{"formula": "CdCa", "sg": "R-3m, #166", "xc": "optB88-vdW", "remark": "doubtful: it relaxed to a cell whose proportions differ from the given one's by over 8%", "cell volume (hexagonal axes, Z = 3) [Å³]": 190.5}
{"formula": "CuYP2Se6", "sg": "P-31c, #163", "xc": "rev-vdW-DF2", "cell volume (20 atoms) [Å³]": 488.4}
{"formula": "frankdicksonite (BaF2)", "xc": "LDA", "conventional cell volume (Z = 4) [Å³]": 220.9, "volume per atom [Å³]": 18.41}
{"formula": "BiCa6O8", "sg": "Fm-3m, #225", "xc": "r²SCAN", "unit cell volume [Å³]": 893.4, "number of atoms in the cell": 60, "volume per atom [Å³]": 14.89}